Computed values

r2SCAN run on SrLaAu4 (Imm2) finished: theoretical band gap = 0.00 eV
r²SCAN, from the optical spectrum run on tetragonal MgGa3Ge (P4/nmm, tetragonal) finished: Drude plasma energy ħω_p = 6.29 eV